Within r2SCAN+rVV10 with HSE06 band edges, Pmmn CuTe(001) on Pbam Ca2SnO4(010) (remark: this method failed a lab check: a barrier's change between two metals on one substrate) is found to have an electron barrier of 2.04 eV and a hole barrier of 2.44 eV. Within r2SCAN+rVV10 with HSE06 band edges, a film of cubic NbC (100) on tetragonal Sr4P2O (001) (remark: this method failed a lab check: a barrier's change between two metals on one substrate) is found to have an electron barrier of 0.772 eV and a hole barrier of 1.13 eV. Within r2SCAN+rVV10 with HSE06 band edges, Pm-3m ZrRu(111) on Pnma BaSi2O5(100) (remark: this method failed a lab check: a barrier's change between two metals on one substrate) is found to have an electron barrier of 0.85 eV and a hole barrier of 5.84 eV. a film of cubic NdMg2 (110) on rhombohedral BaSnF6 (01-12) was studied in r2SCAN+rVV10 with HSE06 band edges (remark: this method failed a lab check: a barrier's change between two metals on one substrate; 4f levels left out), where its electron barrier equals 0.285 eV and its hole barrier equals 7.47 eV. Within r2SCAN with HSE06 band edges, the 6H-SiC (0001)–PdCu interface (remark: this method failed its lab check) is found to have an electron barrier of 1.35 eV and a hole barrier of 1.56 eV. a film of cubic Al (100) on orthorhombic AgCu2PS4 (110), coincidence cell 3 was studied in r2SCAN+rVV10 with HSE06 band edges (remark: this method failed a lab check: a barrier's change between two metals on one substrate), where its electron barrier equals 1.40 eV and its hole barrier equals 1.09 eV. Within r2SCAN+rVV10 with HSE06 band edges, a film of tetragonal Ta2B (001) on cubic SrTiO3 (100) (remark: this method failed a lab check: a barrier's change between two metals on one substrate) is found to have an electron barrier of 0.308 eV and a hole barrier of 3.03 eV. Within r2SCAN with HSE06 band edges, the InP (110)–Sc3Si5 interface (remark: this method failed a lab check: a barrier's change between two contacts on one III–V crystal; this method failed a lab check: a barrier's change between two nitrides or other such compounds on Si or Ge) is found to have an electron barrier of 0.0922 eV and a hole barrier of 1.24 eV. Within r2SCAN with HSE06 band edges, the Si (111)–Ni2Si interface, with segregated As (remark: this method failed its lab check) is found to have an electron barrier of -0.01 eV and a hole barrier of 1.13 eV. a film of cubic YB12 (110) on rhombohedral NaInS2 (10-14) was studied in r2SCAN+rVV10 with HSE06 band edges (remark: this method failed a lab check: a barrier's change between two metals on one substrate), where its electron barrier equals 0.14 eV and its hole barrier equals 2.67 eV. a-Ba0.7Sc0.3O1.15 deposited on GaAs was studied in r2SCAN with hybrid band edges (remark: a learned potential made the glass; this method failed its lab check), where its electron barrier equals 1.27 eV and its hole barrier equals 1.96 eV. a film of cubic YMg (110) on rhombohedral LiNbO3 (11-20) was studied in r2SCAN+rVV10 with HSE06 band edges (remark: this method failed a lab check: a barrier's change between two metals on one substrate), where its electron barrier equals 0.44 eV and its hole barrier equals 4.60 eV. La3In on β-Ga2O3(001) was studied in r2SCAN with HSE06 band edges (remark: this method failed its lab check), where its electron barrier equals 0.04 eV and its hole barrier equals 4.15 eV. Within r2SCAN+rVV10 with HSE06 band edges, a film of cubic YPt2 (111) on trigonal Ge2Sb2Te5 (0001) (remark: this method failed a lab check: a barrier's change between two metals on one substrate) is found to have an electron barrier of -0.02 eV and a hole barrier of 0.36 eV. Within r2SCAN+rVV10 with HSE06 band edges, a film of orthorhombic FeAl3Si2 (001) on orthorhombic SrSnO3 (101), coincidence cell 2 (remark: this method failed a lab check: a barrier's change between two metals on one substrate) is found to have an electron barrier of -0.235 eV and a hole barrier of 3.81 eV. Within r2SCAN+rVV10 with HSE06 band edges, a film of tetragonal Ni2B (101) on tetragonal KrF2 (101) (remark: this method failed a lab check: a barrier's change between two metals on one substrate) is found to have an electron barrier of 0.53 eV and a hole barrier of 4.11 eV. a film of cubic LuRh2 (110) on cubic La2Hf2O7 (110) was studied in r2SCAN+rVV10 with HSE06 band edges (remark: this method failed a lab check: a barrier's change between two metals on one substrate), where its electron barrier equals 2.17 eV and its hole barrier equals 3.74 eV. the GaP (110)–ZrSi2 interface was studied in r2SCAN with HSE06 band edges (remark: this method failed a lab check: a barrier's change between two contacts on one III–V crystal; this method failed a lab check: a barrier's change between two nitrides or other such compounds on Si or Ge), where its electron barrier equals 1.17 eV and its hole barrier equals 1.06 eV. a film of cubic Bi2Ru2O7 (110) on cubic TiPtGe (110) was studied in r2SCAN+rVV10 with HSE06 band edges (remark: this method failed a lab check: a barrier's change between two metals on one substrate), where its electron barrier equals 1.26 eV and its hole barrier equals 0.24 eV. Within r2SCAN+rVV10 with HSE06 band edges, a film of cubic HfRu (110) on tetragonal BaTiO3 (110) (remark: this method failed a lab check: a barrier's change between two metals on one substrate) is found to have an electron barrier of 0.0155 eV and a hole barrier of 3.27 eV. a film of trigonal SiTe2 (0001) on tetragonal Sr3SiO5 (110) was studied in r2SCAN+rVV10 with HSE06 band edges (remark: this method failed a lab check: a barrier's change between two metals on one substrate), where its electron barrier equals 4.45 eV and its hole barrier equals 1.16 eV. ML PtS2 supported on TiN (100) was studied in r2SCAN+rVV10 with HSE06 band edges (remark: this method failed a lab check: a barrier's change between two contacts, against spectra), where its electron barrier equals 0.649 eV and its hole barrier equals 2.00 eV. Within r2SCAN with HSE06 band edges, the InAlAs2 (001)–YSi interface (remark: this method failed a lab check: a barrier's change between two contacts on one III–V crystal; this method failed a lab check: a barrier's change between two nitrides or other such compounds on Si or Ge) is found to have an electron barrier of 0.303 eV and a hole barrier of 1.06 eV. Within r2SCAN+rVV10 with HSE06 band edges, a film of cubic LuMg (100) on cubic MgO (100) (remark: this method failed a lab check: a barrier's change between two metals on one substrate) is found to have an electron barrier of 1.49 eV and a hole barrier of 5.20 eV.